CoNi2Cu2 in R-3m, double counting: fixed, bands: pbesol, kelvin: 600 by PBEsol+DMFT at 600 K with a fixed double counting, paramagnetic -> PM-state E_gap (DMFT) 0.0 eV, m*/m_DFT from DMFT 2.09, Sommerfeld coefficient γ per formula unit from DMFT 42.9 mJ/(mol K²), largest screened local moment along one axis from paramagnetic DMFT 0.91 Bohr magnetons, largest DMFT instantaneous local moment m_inst along the spin quantisation axis 1.64 Bohr magnetons
Ba2AuAs in Fm-3m by HSE -> min. optical phonon freq. at Γ (imag. as negative) 55.69 cm^-1
Y2PtSe in R-3m by r²SCAN -> theoretical band gap 0.0 eV
YNiNpO6 in P-31c by r2SCAN+U -> magnitude of m_s(Ni) with SOC 1.66 Bohr magnetons
C2H7O8PSr in P21/c by r2SCAN+rVV10 -> NN H–O separation 0.98 Å, NN H–C separation 1.10 Å, NN C–O separation 1.25 Å, NN P–O separation 1.50 Å, NN Sr–O separation 2.55 Å
LaTa2Ir2 in I4/mmm by r²SCAN -> formation energy -0.7 eV atom⁻¹
MgInGaO4 in Imma by r2SCAN shifted to the HSE06 gap -> refractive index n along [100] at λ = 589 nm 1.88, refractive index for 589 nm light polarised parallel to the b-axis 1.90, refractive index along the c axis at 589 nm 1.90
La3Au3Sb4 in I-43d, conduction-band electrons by HSE06+SOC -> Seebeck coefficient at 900 K and a carrier concentration of 1e+18 cm⁻³ -399 μV K⁻¹, Seebeck coefficient at 900 K and a carrier concentration of 1e+19 cm⁻³ -393 μV K⁻¹, Seebeck coefficient at 900 K and a carrier concentration of 1e+20 cm⁻³ -223 μV K⁻¹, Seebeck coefficient at 900 K and a carrier concentration of 1e+21 cm⁻³ -85 μV K⁻¹
V2MoS6 in C2/m by r2SCAN+rVV10 -> d ln μ/d ln V of the magnetic moment μ 3.10, K 38.8 GPa
K3V(O2)4 in I-42m by r²SCAN -> E_hull 159 meV per atom, E_coh 3.93 eV atom⁻¹, theoretical density 2.88 g cm⁻³
HfO2 in Pca21, complex formed by strontium at the hafnium position and scandium at the hafnium position by HSE -> binding energy E_b (Fermi energy at mid-gap, > 0 is attractive) -0.29 eV, binding energy E_b (Fermi energy at the conduction band edge, > 0 is attractive) -0.29 eV, binding energy E_b (neutral defects, > 0 is attractive) 0.68 eV
CrFeAs in F-43m by r2SCAN+SOC -> local orbital moment on Cr for spin quantisation along the a axis -0.012 Bohr magnetons, local orbital moment on Fe for spin quantisation along the a axis 0.046 Bohr magnetons
SrCa3O4 in Pm-3m, electrons by HSE06+SOC -> Seebeck coefficient at 300 K and a carrier concentration of 1e+18 cm⁻³ -526 μV K⁻¹, Seebeck coefficient at 300 K and a carrier concentration of 1e+19 cm⁻³ -329 μV K⁻¹, Seebeck coefficient at 300 K and a carrier concentration of 1e+20 cm⁻³ -149 μV K⁻¹, Seebeck coefficient at 300 K and a carrier concentration of 1e+21 cm⁻³ -38 μV K⁻¹
CrNiP2 in P63/mmc by r²SCAN -> maximum local moment m_max 1.17 Bohr magnetons, saturation magnetization 0.00 T, Fermi-level spin polarization magnitude 0.00 %, energy of the lowest non-ferromagnetic order relative to the ferromagnetic state -21 meV per magnetic atom
ordered Al0.75Ga0.25N in P63mc by r²SCAN -> theoretical density 4.030 g cm⁻³, average nearest-neighbor distance 1.895 Å, length of lattice vector a 6.247 Å, c 5.040 Å, mean interatomic distance between aluminum and its 4 nearest neighbouring atoms 1.891 Å, mean interatomic distance between gallium and its 4 nearest neighbouring atoms 1.950 Å
YMgPd4Sn2 in R-3m by r²SCAN (remark: metallic, and in good metals electrons carry most of the heat) -> B/G ratio 3.26, longitudinal elastic wave velocity (v_l) 4.25 km/s, transverse speed of sound 1.98 km/s, mean sound speed 2.23 km/s, θ_Debye 253 K, minimum lattice thermal conductivity 0.66 W/(m K)